With r2SCAN shifted to the HSE06 gap, we obtain for orthorhombic CsIn3F10 (space group Pmma) a refractive index at 589 nm for light polarized along a of 1.50, an index of refraction along b at a wavelength of 589 nm of 1.52 and a refractive index along the c axis at 589 nm of 1.51.
With DFT (LDA), we obtain for K6OSe2 (space group P-3m1) an average electron effective mass of 0.27 m_e.